DFT results

formula; space group; case; theory; remark; result
C22H38N2O6S2; P-1; -; r²SCAN+SOC; -; "valence spin splitting 0.00 meV; valence spin splitting coefficient α 0.00 eV Å; conduction spin splitting 0.00 meV; conduction spin splitting coefficient α 0.00 eV Å"
RbNdSe2(0001) on Al2TiO5(011); -; -; r²SCAN+rVV10 with HSE06 band edges; 4f levels left out; "valence offset (film less substrate) 4.05 eV; conduction offset (film less substrate) 1.83 eV"
Rb3IrF8; P6_3mc; -; r2SCAN; -; volume 17 Å³/atom
ScGe2; Cmcm; at 300 K; r2SCAN; "metallic, and in good metals electrons carry most of the heat; the lattice part leaves out scattering by electrons, so may be too high"; "electronic thermal conductivity by Wiedemann Franz at 300 K 38 W/(m K); lattice thermal conductivity 6.9 W/(m K); isotopically pure lattice thermal conductivity 7.2 W/(m K); lattice thermal conductivity in 100 nm grains 4.6 W/(m K); lattice thermal diffusivity 3.3 mm²/s; isochoric heat capacity 2.13 MJ/(m³ K); heat capacity weighted anharmonic linewidth percent of frequency 1.7"
Li6Eu2P5; I4/mmm; -; r2SCAN; -; "interband ε2 (0.5 eV) 11; interband ε2 (0.75 eV) 5.7; interband ε2 (1 eV) 7.1; interband ε2 (1.25 eV) 4.3; interband ε2 (1.5 eV) 3.7; interband ε2 (2 eV) 3.5"
PtCrO4; I4_1md; -; r2SCAN; -; "interband ε2 (0.5 eV) 11; interband ε2 (0.75 eV) 4.3; interband ε2 (1 eV) 2.7; interband ε2 (1.25 eV) 2.1; interband ε2 (1.5 eV) 1.8; interband ε2 (2 eV) 2.2"
Na3NpPu2Te6; C2/m; -; r²SCAN+rVV10; -; "nearest neighbours (Pu–Te) 3.15 Å; nearest neighbours (Np–Te) 3.16 Å; nearest neighbours (Na–Te) 3.23 Å"
FrIn(SO4)2; C2/m; -; r2SCAN; -; "electron density of states mass 0.67 m_e; effective density of conduction states at 300 K 1.4e+19 per cm³; distance to the next conduction band 1.90 eV; hole mass 5.7 m_e; hole density of states mass 6.7 m_e; effective density of valence states at 300 K 4.3e+20 per cm³"
NaAlP2S6; Fdd2; -; r2SCAN; -; "refractive indices for light polarised (along a) 1.913; refractive indices for light polarised (along b) 2.034; refractive indices for light polarised (along c) 2.222"
Y2Zr3Ir2; C2/m; -; r2SCAN; -; "plasma frequency 3.05 eV; rms Fermi velocity 2.98 ×10⁵ m/s; resistivity times mean free path 16.8 ×10⁻¹⁶ Ω m²; lowest plasma frequency 2.41 eV; highest plasma frequency 3.43 eV; resistivity times mean free path along best axis 13.2 ×10⁻¹⁶ Ω m²"
SrRhPdAs2; I-4m2; -; r2SCAN; -; "field gradient Vzz (Sr) -1.64 ×10²¹ V/m²; field gradient's asymmetry (Sr) 0.00; quadrupole coupling size (Sr) 12.1 MHz; highest NQR line (Sr) 2.01 MHz; field gradient Vzz (Rh) 2.08 ×10²¹ V/m²; field gradient's asymmetry (Rh) 0.00"
Sc8Ge3Te4S; R-3m; -; r2SCAN; -; "states at the Fermi level per eV per atom of its element (Sc 3d) 0.57; states at the Fermi level per eV per atom of its element (Ge 4s) 0.002; states at the Fermi level per eV per atom of its element (Ge 4p) 0.063; states at the Fermi level per eV per atom of its element (Te 5s) 0.001; states at the Fermi level per eV per atom of its element (Te 5p) 0.058; states at the Fermi level per eV per atom of its element (S 3p) 0.028"
Sc6GaP2; Immm; -; r2SCAN; -; "electrons per atom (filled shells, Sc 3d) 1.9; band centre from the Fermi level (filled shells, Sc 3d) -1.64 eV; electrons per atom (filled shells, Ga 4s) 1.3; band centre from the Fermi level (filled shells, Ga 4s) -6.53 eV; electrons per atom (filled shells, Ga 4p) 2.8; band centre from the Fermi level (filled shells, Ga 4p) -2.20 eV"
Y2NbMnSi2; P-4m2; -; r2SCAN; -; "elastic constant (C11) 148 GPa; elastic constant (C12) 77.9 GPa; elastic constant (C13) 60.6 GPa; elastic constant (C33) 156 GPa; elastic constant (C44) 59.3 GPa; elastic constant (C66) 91.6 GPa"
LiAsF6·3H2O; P6_3mc; conduction-band electrons; HSE06+SOC; -; "Seebeck coefficient at 900 K (doping 1e+18 per cm³) -624 μV/K; Seebeck coefficient at 900 K (doping 1e+19 per cm³) -426 μV/K; Seebeck coefficient at 900 K (doping 1e+20 per cm³) -234 μV/K; Seebeck coefficient at 900 K (doping 1e+21 per cm³) -69 μV/K"
YSnN2; R-3m; -; MS-PBEl; -; "density of states within about 0.2 eV of the Fermi level 0.749 states/eV per atom; mean Fermi velocity 2.773 10⁵ m/s"